Within r2SCAN, K2Li2NpO4 [C2/m] is found to have a formation energy relative to the convex hull of 26 meV/atom, a cohesive energy of the solid of 4.68 eV per atom, a density of 5.06 g/cm³ and a SOC-corrected formation energy of -2.390 eV per atom.

Within r2SCAN, K2Y(CO3)(PO4) [P2_1/m] is found to have a formation energy relative to the convex hull of 54 meV/atom, a cohesive energy of the solid of 5.62 eV per atom and a density of 2.68 g/cm³.

Within r²SCAN+rVV10, SbNS [P2_1/c] is found to have a formation energy relative to the convex hull of 90 meV/atom, a cohesive energy of the solid of 3.66 eV per atom, a density of 3.06 g/cm³ and a SOC-corrected formation energy of -0.100 eV per atom.

Within r²SCAN+rVV10, FrLiZnTe2 [I-4m2] is found to have a formation energy relative to the convex hull of 0.0 meV/atom, a density of 5.80 g/cm³ and a SOC-corrected formation energy of -1.019 eV per atom.

BaNbF7 [Pa-3] was studied in r2SCAN, where its formation energy relative to the convex hull equals 0.0 meV/atom, its cohesive energy of the solid equals 5.38 eV per atom and its density equals 4.97 g/cm³.

BeMnSe2 [I-42d] was studied in r2SCAN, where its formation energy relative to the convex hull equals 30 meV/atom, its cohesive energy of the solid equals 3.93 eV per atom and its density equals 4.45 g/cm³.

Within r²SCAN+rVV10, hydromagnesite (Mg5(CO3)4(OH)2·4H2O) is found to have a formation energy relative to the convex hull of 11 meV/atom, a cohesive energy of the solid of 4.91 eV per atom and a density of 2.30 g/cm³. In the lab, Mg5(CO3)4(OH)2·4H2O (P21/c) shows a density of 2.3 g/cm³.

Within r2SCAN, Li4OsH6 [R-3c] is found to have a formation energy relative to the convex hull of 0.0 meV/atom, a cohesive energy of the solid of 3.06 eV per atom, a density of 3.80 g/cm³ and a SOC-corrected formation energy of -0.469 eV per atom.

Within r²SCAN+rVV10, (NH4)2ReBr6 [Fm-3m] is found to have a formation energy relative to the convex hull of 0.0 meV/atom, a cohesive energy of the solid of 3.23 eV per atom, a density of 4.23 g/cm³ and a SOC-corrected formation energy of -0.567 eV per atom.

Within r²SCAN+U, Mn3Cr3O8 [C2/m] is found to have a formation energy relative to the convex hull of 9 meV/atom and a density of 4.90 g/cm³.

Fr2PbF6 [P-3m1] was studied in r2SCAN, where its formation energy relative to the convex hull equals 0.0 meV/atom, its density equals 6.73 g/cm³ and its SOC-corrected formation energy equals -2.586 eV per atom.

Within r²SCAN+rVV10, PtP2S6 [C2] is found to have a formation energy relative to the convex hull of 8 meV/atom, a cohesive energy of the solid of 3.82 eV per atom, a density of 4.00 g/cm³ and a SOC-corrected formation energy of -0.298 eV per atom.

Within r2SCAN, ErHPo [P-6m2] (remark: 4f levels left out) is found to have a formation energy relative to the convex hull of 0.0 meV/atom, a density of 10.38 g/cm³ and a SOC-corrected formation energy of -0.994 eV per atom.

Within r²SCAN+rVV10, Sr5TeSe4 [I4/m] is found to have a formation energy relative to the convex hull of 18 meV/atom, a cohesive energy of the solid of 4.60 eV per atom, a density of 4.61 g/cm³ and a SOC-corrected formation energy of -2.298 eV per atom.

CsKOsBr6 [C2] was studied in r²SCAN+rVV10, where its formation energy relative to the convex hull equals 121 meV/atom, its cohesive energy of the solid equals 3.10 eV per atom, its density equals 4.04 g/cm³ and its SOC-corrected formation energy equals -0.977 eV per atom.

Within r²SCAN+rVV10, BaCu2SnSeS3 [P1] is found to have a formation energy relative to the convex hull of 34 meV/atom, a cohesive energy of the solid of 4.15 eV per atom, a density of 4.78 g/cm³ and a SOC-corrected formation energy of -0.915 eV per atom.

Within r²SCAN+rVV10, C14H17BF2N4 [P-1] is found to have a formation energy relative to the convex hull of 198 meV/atom, a cohesive energy of the solid of 4.87 eV per atom and a density of 1.43 g/cm³.

Within r²SCAN+rVV10, Mg2TeSe [Cm] is found to have a formation energy relative to the convex hull of 26 meV/atom, a cohesive energy of the solid of 3.43 eV per atom, a density of 3.59 g/cm³ and a SOC-corrected formation energy of -1.220 eV per atom.

Within r2SCAN, RbK2PuF6 [P21/c] is found to have a formation energy relative to the convex hull of 43 meV/atom, a cohesive energy of the solid of 4.50 eV per atom, a density of 4.23 g/cm³ and a SOC-corrected formation energy of -3.390 eV per atom.

Within r²SCAN+rVV10, PtP4F12 [I-43m] is found to have a formation energy relative to the convex hull of 18 meV/atom, a cohesive energy of the solid of 4.31 eV per atom, a density of 3.51 g/cm³ and a SOC-corrected formation energy of -2.491 eV per atom.

Within r2SCAN, Pm5Sm3N8 [R-3m] (remark: 4f levels left out) is found to have a formation energy relative to the convex hull of 1 meV/atom and a density of 8.13 g/cm³.

Within r²SCAN+U, Sr2YUO6 [P2_1/c] is found to have a formation energy relative to the convex hull of 0.0 meV/atom and a density of 6.47 g/cm³.

Within r²SCAN+rVV10, C4H4N4O2Zn [P2_1/c] is found to have a formation energy relative to the convex hull of 202 meV/atom, a cohesive energy of the solid of 4.78 eV per atom and a density of 2.32 g/cm³.

Within r²SCAN+rVV10, LiIn2SnBr5 [Cmc2_1] is found to have a formation energy relative to the convex hull of 32 meV/atom, a cohesive energy of the solid of 2.94 eV per atom, a density of 4.57 g/cm³ and a SOC-corrected formation energy of -0.958 eV per atom.